Simulation summary

## SrAuF₅ (P1̄, no. 2)
PET-MAD-S 1.6 (machine-learned potential) results
volume of the unit cell (7 atoms): 118.6 Å³

## NaBaInP₂ (P4̄m2, no. 115)
PET-OMAD-S (machine-learned potential) results
volume of the unit cell: 170.7 Å³
number of atoms in the cell: 5
volume per atom: 34.14 Å³

## TaVS5 (I4mm)
GGA-PBEsol results
volume of the unit cell: 435.0 Å³
number of formula units Z: 2

## Sr₂Ca₃O₅ (C2/m, no. 12)
r²SCAN results
volume of the unit cell: 302.6 Å³
number of formula units Z: 2
volume per atom: 15.13 Å³

## MoPdAg₂ (C2/m, no. 12)
r²SCAN results
volume of the unit cell: 519.7 Å³
number of atoms in the cell: 32

## LaB₂C₂ (P4/mbm, no. 127)
PET-OMAD-S (machine-learned potential) results
volume of the unit cell (Z = 2): 114.5 Å³

## Hf₃WO₈ (P4̄m2, no. 115)
PET-OMat-S (machine-learned potential) results
volume of the unit cell (12 atoms): 132.1 Å³

## MgNb₂Si (P4₂/n, no. 86)
r²SCAN results
volume of the unit cell: 560.0 Å³
number of formula units Z: 8

## Nb₃W₄Mo (P4/mmm, no. 123)
SCAN+rVV10 results
volume of the unit cell: 130.2 Å³
number of atoms in the cell: 8

## YAlC₄ (I4₁/amd, no. 141)
r²SCAN results
volume of the unit cell: 301.7 Å³
number of formula units Z: 4

## CrAsO3 (Pnma)
r²SCAN results
volume of the unit cell (Z = 4): 210.4 Å³
volume per atom: 10.52 Å³

## La₃Ag₂Al₇ (R3̄m, no. 166)
GGA-PBEsol results
volume of the unit cell (hexagonal axes, 36 atoms): 744.6 Å³

## GaAlAs2 (P2/m)
r²SCAN results
volume of the unit cell: 187.6 Å³
number of formula units Z: 2
volume per atom: 23.45 Å³

## ordered Hf₀.₂₅Zr₀.₇₅S₂ (C2/m, no. 12)
GGA-PBE results
volume of the unit cell: 490.5 Å³
number of atoms in the cell: 24
volume per atom: 20.44 Å³

## WAg₂Cu (P4/mmm, no. 123)
mBEEF results
volume of the unit cell (Z = 1): 60.12 Å³

## In₃Al₄P₅As₂ (Cm, no. 8)
GGA-PBE results
volume of the unit cell: 665.7 Å³
number of formula units Z: 2

## CaMnF₅ (C2/c, no. 15)
r²SCAN+U results
volume of the unit cell: 406.0 Å³
number of formula units Z: 4

## CaFeC (P4/nmm, no. 129)
r²SCAN results
volume of the unit cell (6 atoms): 95.76 Å³

## Ge₂Te₃ (P1, no. 1)
r²SCAN+rVV10 results
volume of the unit cell: 713.0 Å³
number of atoms in the cell: 20

## In4PAs2Sb (I-4)
GGA-PBEsol results
volume of the unit cell: 463.5 Å³
number of atoms in the cell: 16

## GeS (germanium(II) sulfide) (R3m, no. 160)
r²SCAN results
remark: doubtful: it relaxed to a cell whose proportions differ from the given one's by over 8%
volume of the unit cell (hexagonal axes, Z = 3): 126.8 Å³

## AcBiTe (P4/nmm, no. 129)
r²SCAN results
volume of the unit cell: 214.5 Å³
number of formula units Z: 2

## LaAu₂Sn (Fm3̄m, no. 225)
r²SCAN results
volume of the unit cell (Z = 4): 377.1 Å³

## rhombohedral Bi2Te3 (R-3m)
optB88-vdW results
volume of the unit cell (hexagonal axes): 549.5 Å³
number of formula units Z: 3